Crystal; Space group; System; Functional; Remark; Result
Sc6VTe2; P-62m; -; r2SCAN; -; "shear modulus 39.6 GPa; Young's modulus 98.4 GPa; Poisson ratio 0.24; density 4.64 g/cm³; hydrostatic bulk modulus 63.2 GPa; universal anisotropy index 0.37"
SrMg2H6; P-31m; -1.5% biaxial strain in the (11-20) plane; PET-MAD-S 1.6 (machine-learned potential); -; lowest optical phonon at the zone centre (negative if imaginary) 60.06 cm⁻¹
Ba₄YNb₃O₁₂; Im3̄m, no. 229; -; r2SCAN; -; "field gradient Vzz (Ba) 2.61 ×10²¹ V/m²; field gradient's asymmetry (Ba) 0.00; quadrupole coupling size (Ba) 14.9 MHz; highest NQR line (Ba) 7.44 MHz; field gradient Vzz (Y) 0.00 ×10²¹ V/m²; field gradient Vzz (Nb) -12.4 ×10²¹ V/m²"
brownmillerite-type Sr₂In₂O₅; -; Sr-on-In antisite, on the 4b lattice site at 0.25, 0.56, 0.03; r2SCAN with HSE06 band edges; further charges may be stable; "unpaired electrons (charge 0) 1; unpaired electrons (charge -1) 0.00"
Ag₂Bi₂O₂SeS; P4mm, no. 99; -; r2SCAN; -; "strongest Raman line 54 cm-1; strongest Raman line percent of area 64; strongest Raman line efficiency 19000 ×10⁻⁹ per cm per sr; total Raman efficiency 30000 ×10⁻⁹ per cm per sr; mean electronic permittivity 10.36"
Sr6Cr2RuO12; C2/m; (001) surface, ending in 3 O over 3 Sr; r2SCAN; -; work function 2.90 eV
KLiThBr₆; P3̄1c, no. 163; -; r2SCAN+rVV10; -; band centre from the valence band top (filled shells, Br 4p) -0.92 eV
Sr3In2Si4; C2/m; -; r2SCAN; -; "elastic constant (C44) 27.3 GPa; elastic constant (C55) 30.0 GPa; elastic constant (C66) 44.6 GPa; elastic constant (C15) 1.6 GPa; elastic constant (C25) -7.1 GPa; elastic constant (C35) -2.4 GPa"
MnCoAs; P6̄2m, no. 189; -; r2SCAN; -; "nearest neighbours (Co–As) 2.35 Å; nearest neighbours (Mn–As) 2.58 Å"
Y₃Au₂In; P4/mmm, no. 123; biaxially strained by -2% in the (100) plane; r2SCAN; -; lowest optical phonon at the zone centre (negative if imaginary) 44.08 cm⁻¹
TcH₃C₂O₂Cl₂; P1̄, no. 2; -; r2SCAN+rVV10; -; "shear modulus 9.5 GPa; Young's modulus 23.2 GPa; Poisson ratio 0.23; density 2.83 g/cm³; hydrostatic bulk modulus 13.5 GPa; universal anisotropy index 1.1"
cubic CeO₂(110) with an orthorhombic Ru₄Si₃(001) overlayer; -; -; r2SCAN+rVV10; this method failed a lab check: work of separation; work of separation 2.86 J/m²
PrRuSi2; P21/m; -; r2SCAN; without LO-TO splitting; highest zone-center phonon 420 cm⁻¹
SrFeC; P4/nmm, no. 129; -; r2SCAN+rVV10; -; "field gradient Vzz (Sr) -9.56 ×10²¹ V/m²; field gradient's asymmetry (Sr) 0.00; quadrupole coupling size (Sr) 70.5 MHz; highest NQR line (Sr) 11.8 MHz; field gradient Vzz (Fe) 5.69 ×10²¹ V/m²; field gradient's asymmetry (Fe) 0.00"
C₄H₅GdN₂O₇S; P2₁/c, no. 14; -; r2SCAN+rVV10; -; "quadrupole coupling size (S) 3.45 MHz; highest NQR line (S) 1.95 MHz"
Cs2Rb3KTa2O8; P1; -; PBE0; -; "electronic permittivity 2.55; lowest optical vibration at Γ 26 cm⁻¹; highest vibration at Γ, with the longitudinal shift 857 cm⁻¹"
IrIn₆; P4/mmm, no. 123; biaxially strained by -1% in the (001) plane; HSE06; -; volume 23.8 Å³ per atom
MgAs₂; I4₁22, no. 98; (110) facet, outermost layer a half layer of Mg, subsurface 2 As, from the bulk band edges; r2SCAN; -; surface electron affinity 3.44 eV
Y₂AsO; R3̄m, no. 166; -; r2SCAN, for the best-conducting or the mean polarisation; -; "photon energy at which transitions between bands give an ε2 of 1 for the best-conducting or the mean polarisation 0.76 eV; energy of the lowest plasmon for the best-conducting or the mean polarisation 1.54 eV"
Rb2CuTaS4; Fddd; at 300 K; r2SCAN+rVV10; -; "frequency below which heat is carried (50%) 35 cm-1; frequency below which heat is carried (90%) 99 cm-1"
Sn2SBr2; R-3m; -; BEEF-vdW; -; volume 32.7 Å³ per atom
orthorhombic BaTiO₃(100) with a cubic RbF(100) overlayer; -; -; r2SCAN+rVV10; -; "work of separation 1.75 J/m²; shortest distance across 2.06 Å; interface dipole -2.69 eV"
GaAlAs2; P-3m1; (11-20) surface, 9.4 Å film; r2SCAN; doubtful: the cell's symmetry or starting geometry may have kept it from a lower structure; "mean distance to the nearest neighbour 2.536 Å; distance between the film's outermost nuclei 9.469 Å; shortest distance between two atoms 2.359 Å"
Pd2V3TeS6; P-62m; -; r2SCAN; -; "interband ε2 (0.5 eV) 29; interband ε2 (0.75 eV) 28; interband ε2 (1 eV) 20; interband ε2 (1.25 eV) 12; interband ε2 (1.5 eV) 15; interband ε2 (2 eV) 18"